Simulation summary

Within r²SCAN+rVV10, Cs₂GeSbAs (space group Pbam, orthorhombic) is found to have a unit-cell volume (Z = 4) of 796.0 Å³.

Sr₂CaMoO₆ (space group Fm3̄m, cubic) was studied in r²SCAN, where its volume of the unit cell equals 564.7 Å³, its number of atoms in the cell equals 40 and its volume per atom equals 14.12 Å³.